Simulation summary

* orthorhombic MnEuOSe [Cmc2_1]: r2SCAN shifted to the HSE06 gap refractive index along the a axis at 589 nm 2.90, refractive index n_b at 589 nm 3.07, index of refraction for c-polarized light (589 nm) 2.79
* Pm2GeI2 [P-3m1]: r2SCAN+rVV10 shifted to the HSE06 gap real part of the refractive index at 589 nm with the electric field perpendicular to c 1.89, index of refraction for c-polarized light (589 nm) 3.22
* YAgOS [R-3m]: r2SCAN shifted to the HSE06 gap real part of the refractive index at 589 nm with the electric field perpendicular to c 2.43, index of refraction for c-polarized light (589 nm) 2.67
* rhombohedral HfLa2CaO6 [R3]: r2SCAN shifted to the HSE06 gap real part of the refractive index at 589 nm with the electric field perpendicular to c 2.04, index of refraction for c-polarized light (589 nm) 1.98
* triclinic C26H28N6O4S2 [P-1]: r2SCAN+rVV10 shifted to the HSE06 gap index of refraction at 36° to the b-axis for a wavelength of 589 nm 1.63, refractive index (589 nm, 36° from c) 1.94, refractive index (589 nm, 55° from c) 2.01
* tetragonal Sr4AsS2Cl [I4/mmm]: r2SCAN+rVV10 shifted to the HSE06 gap real part of the refractive index at 589 nm with the electric field perpendicular to c 2.57, index of refraction for c-polarized light (589 nm) 2.58
* monoclinic YBa3As3 [P2_1/c]: r2SCAN+rVV10 shifted to the HSE06 gap n(589 nm) at 39° from the a axis 3.30, refractive index (589 nm, 44° from c) 3.55, refractive index n_b at 589 nm 3.70
* monoclinic Nb3Rb2O5Cl7 [C2/c]: r2SCAN shifted to the HSE06 gap index of refraction for c-polarized light (589 nm) 1.98, refractive index n_b at 589 nm 2.00, refractive index n at 589 nm for polarisation normal to (100) 2.07